Sr4RhZn3 in Pmm2 by r²SCAN -> energy above the hull (EAH) 25 meV per atom, E_coh per atom 2.39 eV per atom, total density of states (TDOS) at EF 0.60 per eV per atom, band-structure Sommerfeld coefficient γ_band 11.44 mJ/(mol K²), D_calc 4.53 g cm⁻³
CaYRh₄ in F4̄3m, cubic by PBEsol+DMFT -> Sommerfeld parameter γ 12.300 mJ/(mol K²)
Ni₃Sn₂ alloyed with Pb at 2 of 8 Sn positions by r²SCAN -> relative volume of formation -14.28 %, ΔHf -0.1703 eV/atom, decomposition energy (compound minus competing phases) 0.0290 eV/atom
HfTi₂Ni₂Pd₂As₄ in Pm, monoclinic by r²SCAN -> energy above the hull (EAH) 16 meV per atom, E_coh per atom 4.84 eV per atom, total density of states (TDOS) at EF 0.15 per eV per atom, band-structure Sommerfeld coefficient γ_band 4.0 mJ/(mol K²), D_calc 8.52 g cm⁻³, formation energy per atom including spin-orbit coupling -0.775 eV per atom
PdPtZnAl in F4̄3m, cubic by r²SCAN -> energy above the hull (EAH) 43 meV per atom, E_coh per atom 4.52 eV per atom, total density of states (TDOS) at EF 0.35 per eV per atom, band-structure Sommerfeld coefficient γ_band 3.36 mJ/(mol K²), D_calc 11.57 g cm⁻³, formation energy per atom including spin-orbit coupling -0.791 eV per atom
Co₆Rh in C2/m, monoclinic by PBEsol+DMFT -> Sommerfeld parameter γ 102.55 mJ/(mol K²)
Sc₂PdGe₂ in P4/mbm, tetragonal by r²SCAN -> energy above the hull (EAH) 27 meV per atom, E_coh per atom 4.90 eV per atom, total density of states (TDOS) at EF 0.59 per eV per atom, band-structure Sommerfeld coefficient γ_band 6.90 mJ/(mol K²), D_calc 6.35 g cm⁻³
FePd₈Zn₂ in Immm, orthorhombic by r²SCAN -> energy above the hull (EAH) 76 meV per atom, E_coh per atom 3.93 eV per atom, total density of states (TDOS) at EF 0.52 per eV per atom, band-structure Sommerfeld coefficient γ_band 13.6 mJ/(mol K²), D_calc 10.58 g cm⁻³